We ran PBEsol+DMFT on a sheet of TiSn3Se8 and found that its electronic specific-heat coefficient γ is 4.58 mJ/(mol K²).

When tetragonal Co₄Ni₃Ga (I4/mmm) (in the Pt₄Ni₃Ga lattice) is calculated with PBEsol+DMFT, the electronic specific-heat coefficient γ is 384.48 mJ/(mol K²).

We ran PBEsol+DMFT on rhombohedral Ti₃NiS₆ (R-3) and found that its electronic specific-heat coefficient γ is 10.27 mJ/(mol K²). Measurements on Ni0.3333TiS2 (alloy) find a Sommerfeld coefficient of 10 mJ/(mol K²).

When WMoGe4 (Cmmm) is calculated with PBEsol+DMFT, the electronic specific-heat coefficient γ is 3.036 mJ/(mol K²).

When the (100) facet of tetragonal Nb₂Fe (I4/mcm) (9.0 Å thick) is calculated with PBEsol+DMFT, the electronic specific-heat coefficient γ is 17.157 mJ/(mol K²).

We ran PBEsol+DMFT on monoclinic Cr₂Ta₂C₃ (C2/m) and found that its electronic specific-heat coefficient γ is 9.653 mJ/(mol K²).

When tetragonal ordered FeS₀.₅Te₀.₁₂₅Se₀.₃₇₅ (I4mm) is calculated with PBEsol+DMFT (remark: doubtful: the result may have an error that comes from the set-up or the analysis), the electronic specific-heat coefficient γ is 3.572 mJ/(mol K²).

We ran PBEsol+DMFT on HfNb2O4 (I41/amd) and found that its electronic specific-heat coefficient γ is 6.244 mJ/(mol K²).

We ran PBEsol+DMFT on Rh3PtAl4 (Pmmm) (at 1.5 GPa) and found that its electronic specific-heat coefficient γ is 4.816 mJ/(mol K²).

We ran PBEsol+DMFT on hexagonal HfV₆P₄ (P-6m2) and found that its electronic specific-heat coefficient γ is 42.55 mJ/(mol K²).

When the (110) facet of tetragonal ScNiCu (I4mm) (9.0 Å thick) is calculated with PBEsol+DMFT, the electronic specific-heat coefficient γ is 4.362 mJ/(mol K²).

When the (11-20) surface of RuCoNi2 (R-3m) (3.8 Å film) is calculated with PBEsol+DMFT, the electronic specific-heat coefficient γ is 84.40 mJ/(mol K²).

When HfPtNi4 (F-43m) is calculated with PBEsol+DMFT, the electronic specific-heat coefficient γ is 19.626 mJ/(mol K²).

We ran PBEsol+DMFT on orthorhombic Sr₂Rh₂Ru (Immm) and found that its electronic specific-heat coefficient γ is 37.905 mJ/(mol K²).

When rhombohedral NiCuO₆ (R-3) (in the NiCuF₆ lattice) is calculated with PBEsol+DMFT, the electronic specific-heat coefficient γ is 17.960 mJ/(mol K²).

We ran PBEsol+DMFT on orthorhombic NbWGe₂Si₂ (Cmmm) and found that its electronic specific-heat coefficient γ is 3.846 mJ/(mol K²).